{"formula": "scheelite-type SrCrO4", "xc": "r2SCAN", "highest phonon frequency [cm-1]": 993, "highest longitudinal phonon frequency at gamma [cm-1]": 993, "mean phonon frequency [cm-1]": 385, "Debye temperature of the mean phonon frequency [K]": 738, "widest phonon gap [cm-1]": 433, "zero point energy [meV/atom]": 71.6}
{"formula": "C12H10MgO5S", "sg": "C2/c", "case": "(11-1) slab, H (out of CH3) termination above H, half a layer of H, C, O, CO, CH2 (out of CH3) and MgH3", "xc": "r2SCAN+rVV10", "surface energy [J/m2]": 0.25}
{"formula": "Li3GdAs2", "sg": "P-3m1", "xc": "r2SCAN", "energy above hull [meV/atom]": 0.0, "cohesive energy [eV/atom]": 3.56, "density [g/cm³]": 5.11}
{"formula": "bridgmanite (MgSiO3)", "sg": "Pnma", "case": "magnesium-site lithium (Li_Mg), in the growth that favours it most", "xc": "r2SCAN with HSE06 band edges", "remark": "further charges may be stable", "formation energy with Fermi level in mid gap [eV]": -1.14}
{"formula": "clinopyroxene MgGeO3", "xc": "r2SCAN+U, scaled to measurement", "energy of Mn²⁺'s emission from r2SCAN+U [eV]": 1.81}
{"formula": "Ta2TiAlN2", "sg": "P4/nmm", "xc": "PBEsol", "density [g/cm³]": 10.51, "mean distance to the nearest neighbour [Å]": 2.207, "lattice constant a [Å]": 3.040, "lattice constant c [Å]": 15.89, "mean distance from the Ti site to its first shell of neighbours [Å]": 2.269}
{"formula": "Cs2PaF7", "sg": "C2/c", "xc": "r2SCAN", "density [g/cm³]": 5.67, "energy above competing phases [meV/atom]": -25, "cohesive energy [eV/atom]": 5.16}
{"formula": "SrCaSiO4", "sg": "P21/m", "xc": "r2SCAN", "r2SCAN gap without the coupling [eV]": 5.36}
{"formula": "InNb3O9", "sg": "P21", "xc": "r2SCAN, of the electrons alone, at long wavelengths", "birefringence": 0.052, "refractive index": 2.326}
{"formula": "SbPS4", "sg": "P-1", "case": "Mg on Sb's site, site 2i at 0.14 0.98 0.34", "xc": "r2SCAN+rVV10 with HSE06 band edges", "remark": "further charges may be stable", "transition level above valence band (+1/-1) [eV]": 0.55, "transition level below conduction band (+1/-1) [eV]": 2.20}
{"formula": "LiVO3", "sg": "C2/c", "xc": "r2SCAN+U", "shear modulus [GPa]": 15, "Young's modulus [GPa]": 37}
{"formula": "Mg2NiP2", "sg": "Cmmm", "xc": "r2SCAN+rVV10", "magnetic moment [μB/atom]": 0.00}
{"formula": "YBO2Se", "sg": "Cmc21", "xc": "r2SCAN", "electrons per atom (filled shells, Y 4d)": 1.5, "band centre from the valence band top (filled shells, Y 4d) [eV]": -3.24, "electrons per atom (filled shells, B 2p)": 1.1, "band centre from the valence band top (filled shells, B 2p) [eV]": -7.30, "electrons per atom (filled shells, O 2p)": 4.9, "band centre from the valence band top (filled shells, O 2p) [eV]": -5.43}
{"formula": "C9H8ClCoN3O3", "sg": "Cc", "xc": "r2SCAN+rVV10", "mean Bader charge (Co) [e]": 1.40, "mean Bader charge (C) [e]": 0.41, "mean Bader charge (O) [e]": -1.25, "mean Bader charge (N) [e]": -0.96, "mean Bader charge (H) [e]": 0.28, "mean Bader charge (Cl) [e]": -0.73}
{"formula": "Mg2CoF6", "sg": "R3", "case": "at 600 K", "xc": "r2SCAN+U", "lattice thermal conductivity within one 100 nm grain (a) [W/(m K)]": 2.6, "lattice thermal conductivity within one 100 nm grain (b) [W/(m K)]": 2.6, "lattice thermal conductivity within one 100 nm grain (c) [W/(m K)]": 2.5}
{"formula": "KBa2O6I", "sg": "Fm-3m", "xc": "SevenNet-l3i5 (machine-learned potential)", "volume [Å³/atom]": 16.8}